| crystal | space group | method | result |
|---|---|---|---|
| monoclinic F₆KRb₂Y | - | r2SCAN meta-GGA | Fröhlich polaron constant α of conduction electrons 5.87; hole Fröhlich parameter α_h 36.0; effective LO phonon energy ħω_LO 32 meV |
| RbAuF6 | R-3 | r2SCAN meta-GGA | Fröhlich polaron constant α of conduction electrons 15.4; hole Fröhlich parameter α_h 11.6; effective LO phonon energy ħω_LO 20 meV |
| eulytine (bismuth orthosilicate) | - | r2SCAN meta-GGA | Fröhlich polaron constant α of conduction electrons 4.50; binding energy of the electron polaron 272 meV; hole Fröhlich parameter α_h 3.95; polaron binding energy E_p (holes) 237 meV; hole polaron effective mass 4.1 m_0; effective LO phonon energy ħω_LO 57 meV |
| zinc phosphorus triselenide (Zn₂P₂Se₆) | C2/m | r2SCAN+rVV10 and r2SCAN | Fröhlich polaron constant α of conduction electrons 0.767; binding energy of the electron polaron 15 meV; electron polaron mass 0.23 m_0; hole Fröhlich parameter α_h 1.31; polaron binding energy E_p (holes) 26 meV; hole polaron effective mass 0.72 m_0 |
| KCd4P3 | R-3m | r2SCAN meta-GGA | Fröhlich polaron constant α of conduction electrons 0.446; binding energy of the electron polaron 10 meV; electron polaron mass 0.083 m_0; hole Fröhlich parameter α_h 0.947; polaron binding energy E_p (holes) 22 meV; hole polaron effective mass 0.52 m_0 |
| lithium yttrium polyphosphate (LiYP₄O₁₂) | C2/c | r2SCAN meta-GGA | Fröhlich polaron constant α of conduction electrons 2.41; binding energy of the electron polaron 179 meV; electron polaron mass 0.87 m_0; hole Fröhlich parameter α_h 12.4; effective LO phonon energy ħω_LO 72 meV |